Calculated properties

[r2SCAN] phenacite (Be2SiO4): distance to the next valence band = 0.01 eV
[r2SCAN] TbZn3 in Pnma: states at the Fermi level per eV per atom of its element (Tb 5d) = 1.00, states at the Fermi level per eV per atom of its element (Zn 3d) = 0.010
[HSE06] glaserite-type K3ErV2O8 in P-3m1 (remark: 4f levels left out): calculated least direct gap = 5.10 eV
[PET-OMAD-S (machine-learned potential)] GeSnSTe in P21/m: lowest optical phonon at the zone centre (negative if imaginary) = -47.43 cm⁻¹